Calculated properties

At the PBEsol level, Ni3 O4 Sr1 (Pm3̄n, No. 223) shows a cell volume of 167.3 Å³ and a number of atoms in the cell of 16. According to r²SCAN+D3(BJ), ordered MgS₀.₄Te₀.₆ (I4̄m2, No. 119) has a cell volume (20 atoms) of 563.4 Å³. At the r²SCAN+rVV10 level, Pu1 Ra2 S6 (P4₂/nmc, No. 137) shows a cell volume of 484.4 Å³ and a number of formula units Z of 2. At the r²SCAN level, ordered Cd₀.₄Hg₀.₆Se (R3m, No. 160) shows a cell volume (hexagonal axes, 30 atoms) of 878.0 Å³. According to revTPSS, Bi3 Lu4 P1 (Pm3̄m, No. 221) has a cell volume (8 atoms) of 217.1 Å³. At the PET-OMAD-S (machine-learned potential) level, InAuSb2 (P3m1) shows a cell volume (4 atoms) of 124.3 Å³. According to LDA, Al1 F8 In2 Y1 (P1̄, No. 2) has a cell volume of 173.0 Å³, a number of formula units Z of 1 and a volume per atom of 14.42 Å³. According to r²SCANh, O4 Po1 Ti1 (Pnna, No. 52) has a cell volume (24 atoms) of 290.2 Å³.